Ta2Nb6W (P-1, #2) was studied in DFT-r2SCAN, where its mean atomic volume equals 17.7 Å3/atom.
Within DFT-r2SCAN, Ti5In2Al (I4/mmm, #139) is found to have an enthalpy of formation of -0.27 eV/atom.
Within r2SCAN+rVV10 with HSE06 band edges, zinc-blende ZnTe(100) on hexagonal AlN(10-10) is found to have a VBM of ZnTe relative to AlN of 2.12 eV and a CBM of ZnTe relative to AlN of -1.49 eV.
RbTa3O6(TeO3)2 (Pbcm, #57) was studied in r2SCAN shifted to the HSE06 gap, where its a-axis refractive index at 589 nm equals 2.14, its nb(589 nm) equals 2.03 and its real part of the refractive index for E ∥ c at 589 nm equals 2.13.
Within DFT-r2SCAN, KAg2F4 (C2/c, #15) is found to have a me* at 19° from c of 8.9 m₀, an electron effective mass me* along the b direction of 9.4 m₀ and an electron mass in a direction 19° away from the perpendicular to the b–c plane of 24 m₀.
Within DFT-r2SCAN, Ta2V3Ga (R-3m, #166) is found to have a (ρλ)_max (worst transport axis) of 11.7 ×10⁻¹⁶ Ω m².
The 237Np Mössbauer spectrum of Ba2NpRuO6 (Fm-3m, #225) was studied in DFT-r2SCAN, where its Np IS vs. NpAl2 equals -18 mm/s and its Np quadrupole coupling constant equals 0.00 mm/s.
Within r2SCAN with HSE06 band edges, a Sc(Ti) center in CaSc2TiO6 (R3, #146) (at the allowed chemical potentials that minimize its formation energy) (remark: further charges may be stable) is found to have a defect formation energy at the valence band maximum (q = +1) of 1.37 eV, a defect formation energy at the valence band maximum (q = 0) of 1.24 eV and a defect formation energy at the valence band maximum (q = -1) of 2.21 eV.
Within r2SCAN+U, CaMnRuO6 (P312) (at 600 K) is found to have a third-order force as a percentage of the second-order force for classical thermal displacements of 23, a 100 × τ_4ph⁻¹/τ_total⁻¹ for heat-carrying modes of 7 and a percentage of lattice thermal conductivity from wave-like tunnelling of 17.
Within DFT-r2SCAN, Sr4MgSi2N6 (Fddd, #70) (temp. 600 K) is found to have a lattice contribution to the thermal conductivity of 2.2 W/m-K, a κL (isotopically pure) of 2.3 W/m-K, a phonon thermal conductivity for a grain size of 100 nm of 2.0 W/m-K, a lattice thermal diffusivity (D_lat) of 0.91 mm²/s, a CV of 2.46 MJ/(m³ K) and a heat-capacity-weighted anharmonic linewidth (% of frequency) of 4.1.
CsCl-type CaHg (Pm-3m, #221) was studied in DFT-r2SCAN, where its reflectance dip wavelength equals 490 nm and its reflectance at the dip minimum equals 49 %.
CuCrGeS4 (Imma) was studied in DFT-r2SCAN (remark: without LO-TO splitting), where its maximum zone-center phonon frequency (no LO-TO splitting) equals 393 cm⁻¹.